Computed values

Y5Si3N9 [Cmce, no. 64] | r2SCAN | cell volume V (136 atoms) 1718 Å³
orthorhombic perovskite NbKO3 | LDA | cell volume V (10 atoms) 124.6 Å³ | volume per atom 12.46 Å³
WMoO6 [P21/m] | SevenNet-l3i5 (machine-learned potential) | cell volume V 232.9 Å³ | number of formula units Z 2 | volume per atom 14.56 Å³
Zr2CN [C2/m, no. 12] | PBE | cell volume V (16 atoms) 201.8 Å³
Al5PAs2Sb2 [Imm2, no. 44] | r2SCAN | cell volume V 495.9 Å³ | number of atoms in the cell 20
MgHgPb2P4 (magnesium mercury lead phosphide) [I-4, no. 82] | PET-OMAD-S+D3(BJ) (machine-learned potential) | cell volume V 406.5 Å³ | number of formula units Z 2
Mg-Pd-Ag compound Mg3PdAg [Cmcm, no. 63] | r2SCAN | cell volume V 357.0 Å³ | number of atoms in the cell 20
Al6SbAs4P [Cm, no. 8] | PBEsol | cell volume V (Z = 2) 560.5 Å³
CoWAs2 [P63/mmc] | LDA | cell volume V 115.0 Å³ | number of formula units Z 2
C7H4O6Ru [P2_1/c, no. 14] | r2SCAN+rVV10 | cell volume V (72 atoms) 867.6 Å³
Ta4C2N [R-3m, no. 166] | PBEsol | cell volume V (hexagonal axes, Z = 3) 253.3 Å³
half-Heusler RuZrTe | r2SCAN | cell volume V 249.1 Å³ | number of formula units Z 4
GaAlO3 (gallium aluminum oxide) [R3c, no. 161] | PBE | cell volume V (hexagonal axes) 285.3 Å³ | number of atoms in the cell 30
Ruddlesden–Popper Nb2SrLi2O7 [I4/mmm, no. 139] | r2SCAN | cell volume V (Z = 2) 282.2 Å³
AlBa2SiP [P2_1/m, no. 11] | r2SCAN | cell volume V (10 atoms) 327.3 Å³
Mg2CdS3 (magnesium cadmium sulfide) [Cmc2_1, no. 36] | r2SCAN+rVV10 | cell volume V (24 atoms) 559.2 Å³ | volume per atom 23.30 Å³
Mo-Ga compound MoGa4 [Immm, no. 71] | PBE | cell volume V (Z = 2) 177.7 Å³ | volume per atom 17.77 Å³
ScLaBr4Cl2 [Pm, no. 6] | r2SCAN | cell volume V 254.8 Å³ | number of formula units Z 1
V-Ru-Zn-Cu compound V4Ru4Zn3Cu [I4mm, no. 107] | SevenNet-0 (machine-learned potential) | cell volume V 316.7 Å³ | number of atoms in the cell 24
V2CSi [R-3m] | r2SCAN | cell volume V (hexagonal axes, 12 atoms) 137.1 Å³
La2CaGeO6 [R-3, no. 148] | r2SCAN | cell volume V (hexagonal axes, Z = 3) 393.6 Å³
YIrH6 (yttrium iridium hydride) [R-3m, no. 166] | r2SCAN | cell volume V (hexagonal axes, 24 atoms) 200.6 Å³
Li-Mg-Au-Sn compound LiMgAuSn [F-43m, no. 216] | PBE | cell volume V 301.8 Å³ | number of atoms in the cell 16
K2InBiCl6 (potassium indium bismuth chloride) [R3, no. 146] | r2SCAN | cell volume V (hexagonal axes) 1021 Å³ | number of formula units Z 3 | volume per atom 34.04 Å³
Zr3PS4 [R-3m, no. 166] | PBEsol | cell volume V (hexagonal axes) 508.6 Å³ | number of atoms in the cell 24 | volume per atom 21.19 Å³
Mn2FeO3 (manganese iron oxide) [I-4m2, no. 119] | r2SCAN+U | cell volume V 155.3 Å³ | number of formula units Z 2 | volume per atom 12.94 Å³
CsRb2KTe2O6 [P321, no. 150] | r2SCAN | cell volume V 283.8 Å³ | number of formula units Z 1 | volume per atom 23.65 Å³
Rb2InBiBr6 (rubidium indium bismuth bromide) [Fm-3m, no. 225] | WC | cell volume V (40 atoms) 1577 Å³
Ag3CuGe2S4Te2 [P1, no. 1] | MACE-MPA-0 (machine-learned potential) | cell volume V (Z = 1) 298.0 Å³
Rb3LiCa2F9 (rubidium lithium calcium fluoride) [P-3m1, no. 164] | r2SCAN | cell volume V (Z = 1) 242.9 Å³
HfTaO4 (hafnium tantalum oxide) [P4/nmm, no. 129] | r2SCAN | cell volume V 125.5 Å³ | number of atoms in the cell 12 | volume per atom 10.46 Å³
YRu12B6 (yttrium ruthenium boride) [R-3m, no. 166] | MACE-MPA-0 (machine-learned potential) | cell volume V (hexagonal axes) 716.5 Å³ | number of formula units Z 3